Mn2Si2O7 (space group C2/m)
functional: r2SCAN+U+rVV10
theoretical density: 3.83 g/cm^3

trigonal BaSi2 (space group P-3m1)
functional: DFT (r2SCAN)
DOS within ~0.2 eV of E$_{F}$: 0.288 states/eV per atom
avg. Fermi velocity v$_{F}$: 5.861 10⁵ m/s
unscreened plasma energy averaged over polarisation directions: 3.468 eV
ω$_{p}$ (basal plane): 3.697 eV
Drude plasma energy ħω_p along the c axis: 2.956 eV
ρ × λ (directional average): 27.48 10⁻¹⁶ Ω m²

tetragonal TiTa$_{3}$Tc (space group I4mm)
functional: r2SCAN+rVV10
total magnetic moment per atom: 0.00 μB/atom

chalcopyrite-type zinc germanium diphosphide
functional: r2SCAN+D3(BJ)
static dielectric constant: 12.0
experimental value: static permittivity 11.48 (chalcopyrite)

hexagonal tantalum diboride, -1% biaxial strain parallel to (11-20)
functional: DFT (PBEsol)
DOS within ~0.2 eV of E$_{F}$: 0.312 states/eV per atom
avg. Fermi velocity v$_{F}$: 9.081 10⁵ m/s
unscreened plasma energy averaged over polarisation directions: 9.252 eV
ρ × λ (directional average): 5.762 10⁻¹⁶ Ω m²
strain energy: 3.839 meV/atom
avg. in-plane stress (+ = tension): -6.907 GPa

beta-niobium(V) oxynitride
functional: r2SCAN+D4
theoretical density: 6.39 g/cm^3
decomposition energy (negative if stable): -78 meV/atom

Hg3Te2Cl2 (space group I213)
functional: r2SCAN+D3
theoretical density: 7.55 g/cm^3
decomposition energy (negative if stable): -55 meV/atom
experimental value: density 7.12 g/cm³ (powder)

monoclinic Y$_{4}$C$_{4}$I$_{3}$Br (space group Cm)
functional: r2SCAN+rVV10
maximum directional plasma frequency ω$_{p}$,max: 4.49 eV
mean plasma frequency ω$_{p}$,∥ parallel to the layers: 3.83 eV

tetragonal GaAlAs$_{2}$ (space group P-4m2)
functional: hybrid DFT (HSE06)
calculated direct gap E$_{g}$^dir: 1.99 eV

trigonal WRu$_{2}$B$_{5}$ (space group P-3m1)
functional: DFT (r2SCAN)
calculated E$_{g}$: 0.00 eV

beta-V2N (space group P-31m)
functional: DFT (PBE)
rigidity modulus: 145 GPa
E-modulus: 367 GPa

tetragonal LaPaN$_{2}$Se (space group P4mm)
functional: r2SCAN+rVV10
total magnetic moment per atom: 0.00 μB/atom